First-principles data

r2SCAN gives MoW4C4 in I4/m a formation energy of 0.11 eV/atom.